Simulation summary

Compound & Symmetry & Functional & Remark & Result \\
\hline
LaAuIn₂ & I4/mmm, no. 139 & r²SCAN & - & net moment per formula unit 0.00 μB \\
HfMo₃O₆ & P2/m, no. 10 & r²SCAN & the magnetic order is undecided & magnetic moment 0.2 μB/formula unit \\
CaPb₄Se₅ & I4/m, no. 87 & r²SCAN+rVV10 & - & magnetic moment 0.00 μB/formula unit \\
Zr₄CrC₂N₃ & I4mm, no. 107 & HSEsol & not the ground state & magnetic moment per formula unit 2.79 μB \\
Li4Pd2PbSi & P-4m2 & r²SCAN & - & total spin moment 0.00 μB per formula unit \\
Fe6SnGe & P4/mmm & PBEsol & - & magnetic moment 12.66 μB per formula unit \\
Cu₃FeSc₃RhO₉ & P3m1, no. 156 & r²SCAN+U & the magnetic order is undecided & total spin moment 1.67 μB per formula unit \\
Cu₂As₂Te₃I₂ & P-3m1, no. 164 & r²SCAN+rVV10 & - & total spin moment per formula unit 0.00 μB \\
MoMn2Al & Fm-3m & PBEsol+SOC & doubtful & total spin moment per formula unit 4.18 μB \\
YCuAs₂ & P4/nmm, no. 129 & r²SCAN & - & total magnetic moment 0.00 μB per formula unit \\
Sn4C & Cmcm & r²SCAN & - & magnetic moment per formula unit 0.00 μB \\
ThMgGa & P-62m & r²SCAN & the magnetic order is undecided & magnetic moment 0.4 μB per formula unit \\
HgMnTe₂ & Cm, no. 8 & r²SCAN & - & total magnetic moment 0.00 μB/formula unit \\
Mg₂S₅ & Pc, no. 7 & r²SCAN & - & total spin moment 0.00 μB per formula unit \\
Fe2Mn & P-3m1 & r²SCAN & another spin order may be lower & magnetic moment 5.54 μB per formula unit \\
NaCr₄Co₃O₁₂ & Im-3, no. 204 & PBE+U & another spin order may be lower & magnetic moment 4.0 μB per formula unit \\
Fe2CoB2 & Immm & N12 & - & net magnetic moment 3.62 μB per formula unit \\
CdCr₂GeO₆ & R3, no. 146 & WC & another spin order may be lower & net moment 6.0 μB/formula unit \\
NiCuSi & P6₃/mmc, no. 194 & r²SCAN & - & net moment per formula unit 0.00 μB \\
MnSn₅Cl₁₂ & C2/m, no. 12 & r²SCAN+U+rVV10 & - & total spin moment 5.00 μB/formula unit \\
caesium sulfide (Cs₂S) & Fm-3m, no. 225 & r²SCAN & - & total spin moment per formula unit 0.00 μB \\
TiO(NO3)2 & P-3 & r²SCAN+rVV10 & - & magnetic moment 0.00 μB per formula unit \\
SrSn₃O₄ & P-62c, no. 190 & r²SCAN & - & net magnetic moment 0.00 μB/formula unit \\
Zr₂NbPd₉ & P4/mmm, no. 123 & r²SCAN & - & magnetic moment 1.19 μB/formula unit \\
Rb₃CrMn₂P₃ & Cmme, no. 67 & r²SCAN & - & net moment per formula unit 0.00 μB \\
VWO₅ & P4/n, no. 85 & HSE06 & other calculations of this phase find no net moment & net moment per formula unit 1.00 μB \\
CuZn₂Au₃Si₂Te₈ & P-4, no. 81 & r²SCAN & - & total spin moment per formula unit 0.00 μB \\
Nb₂Co₂In & Cmmm, no. 65 & r²SCAN & - & total spin moment per formula unit 0.00 μB \\
SrAgSeF & P4/nmm & r²SCAN+rVV10 & - & total spin moment 0.00 μB per formula unit \\
In₃GaO₆ & R-3, no. 148 & HSE06 & - & total spin moment per formula unit 0.00 μB \\
ErPtBi & F-43m & PBEsol & another spin order may be lower & net moment 2.73 μB/formula unit \\
Ba₂CrNbO₆ & P6₃/mmc, no. 194 & r²SCAN+U & - & total magnetic moment per formula unit 0.00 μB \\